When the (1 1 0) surface of Cu2AgSbSe4 (I-42m, no. 121) is calculated with r2SCAN meta-GGA, the surface energy per unit area is 0.30 J m-2.
We ran r2SCAN meta-GGA on Pb4Pt2BaNa (Amm2, no. 38) and found that its Ba 5d projected DOS at the Fermi level (states/eV per Ba atom) is 0.34, its Pt 5d projected DOS at the Fermi level (states/eV per Pt atom) is 0.20, its Pb 6s projected DOS at the Fermi level (states/eV per Pb atom) is 0.045 and its Pb 6p projected DOS at the Fermi level (states/eV per Pb atom) is 0.37.
We ran r2SCAN+rVV10 on Pd3P2S8 (P-3m1, no. 164) and found that its ratio of bulk to shear moduli (K/G) is 1.77, its longitudinal wave velocity is 3.06 km/s, its shear sound velocity is 1.74 km/s, its vm is 1.93 km/s, its ΘD is 202 K and its minimum lattice thermal conductivity κ_min is 0.45 W m⁻¹ K⁻¹.
We ran PBEsol+D3 on CaMgSb (I4/mmm) (remark: doubtful: it includes the strain energy of another functional's geometry) and found that its formation energy is -0.78 eV atom⁻¹.
When Pd4PtFe3 (Pmmm, no. 47) is calculated with EAM (force field), the V/N is 13.6 A^3/atom.
When ZnLiRbS2 (C2/c, no. 15) (biaxially strained by +1.5% in the (100) plane) is calculated with HSE06 hybrid DFT, the calculated direct band gap is 3.727 eV.
When HgNa3F7 (Cm, no. 8) is calculated with r2SCAN meta-GGA, the bulk modulus B0 is 39 GPa.
When LaTeF (P-6m2, no. 187) is calculated with r2SCAN meta-GGA, the Vzz at the La nucleus is 8.48 ×10²¹ V/m², the EFG asymmetry (La) is 0.00, the unsigned quadrupole coupling constant (QCC) of La is 42.2 MHz, the highest ν_NQR(La) is 9.05 MHz, the Vzz at the Te nucleus is 7.54 ×10²¹ V/m² and the EFG asymmetry (Te) is 0.00.
When TbGa3(BO3)4 (R32) is calculated with HSE06 hybrid DFT (remark: 4f moments left out), the total magnetic moment per atom is 0.00 μ_B/atom.
When CH3LaO7S (P43, no. 78) is calculated with r2SCAN+rVV10 shifted to the HSE06 gap, the ordinary index no at 589 nm (E ⊥ c) is 1.68 and the n (E ∥ c, λ = 589 nm) is 1.65.
We ran HSE06 hybrid DFT on the (N_O–F_O) defect complex in zircon-type ZrSiO4 (remark: the host may rearrange around F_O–N_O(-2); the host may rearrange around F_O(-1)) and found that its E_bind for Fermi level at the host's own trapped electron's level (positive if bound) is -0.19 eV.
When PtPdMg2Sr2Si4 (C222, no. 21) is calculated with WC, the formation energy is -0.63 eV atom⁻¹.
When the orthorhombic PtSi (011)/fcc Al (100) interface is calculated with r2SCAN+rVV10, the work of interfacial separation is 2.07 J m-2, the shortest interatomic distance across the interface is 2.39 Å and the contact potential difference (CPD) is 0.70 eV.
We ran r2SCAN+rVV10 on L21 AlCo2V and found that its V/N is 11.6 A^3/atom.
When NbAgCl6 (C2/m, no. 12) is calculated with r2SCAN+rVV10, the formation energy is -1.32 eV atom⁻¹.
When SiSeS (Cmmm) is calculated with r2SCAN+rVV10, the Vzz at the Si nucleus is 0.55 ×10²¹ V/m², the EFG asymmetry (Si) is 0.50, the Vzz at the Se nucleus is -34.2 ×10²¹ V/m², the EFG asymmetry (Se) is 0.53, the Vzz at the S nucleus is -13.7 ×10²¹ V/m² and the EFG asymmetry (S) is 0.64.
When TiCeSbO6 (P312, no. 149) is calculated with r2SCAN+U, the electron band mass is 1.20 m_e.
We ran r2SCAN meta-GGA on neutral V_Hf in Nb2HfSi2 (P4/mbm, no. 127) (Hf-rich) and found that its E_f is 3.42 eV.
We ran HSE06 hybrid DFT on CuGeAsS (Cc) and found that its total magnetic moment per atom is 0.00 μ_B/atom.
When La4C2Br5 (Immm, no. 71) is calculated with r2SCAN+rVV10, the bulk modulus B0 is 37 GPa.
We ran HSE06 hybrid DFT on Sr2NaAuO4 (P4/mmm) and found that its calculated direct band gap is 3.170 eV.
When Rb2IClF6 (P1) is calculated with r2SCAN shifted to the HSE06 gap, the 589 nm refractive index along an indicatrix axis inclined at 25° to a is 1.60, the principal index of refraction at λ = 589 nm with vibration direction 27° from c is 1.63 and the n(589 nm) at 45° from the b axis is 1.69.
When MnCaBaTe3 (Pnma, no. 62) (temperature: 300 K) is calculated with r2SCAN+rVV10, the κ_lat is 0.88 W m⁻¹ K⁻¹, the isotopically pure lattice thermal conductivity is 0.88 W m⁻¹ K⁻¹, the lattice thermal conductivity at a crystallite size of 100 nm is 0.73 W m⁻¹ K⁻¹, the lattice heat diffusivity is 0.73 mm²/s, the volumetric heat capacity at constant volume is 1.21 MJ/(m³ K) and the anharmonic linewidth/frequency (heat-capacity-weighted, %) is 3.5.
When ZnCuNi2Sc4 (R-3m, no. 166) is calculated with r2SCAN meta-GGA (remark: metallic, and in good metals electrons carry most of the heat), the ratio of bulk to shear moduli (K/G) is 2.42, the longitudinal wave velocity is 5.46 km/s, the shear sound velocity is 2.82 km/s, the vm is 3.15 km/s, the ΘD is 368 K and the minimum lattice thermal conductivity κ_min is 0.95 W m⁻¹ K⁻¹.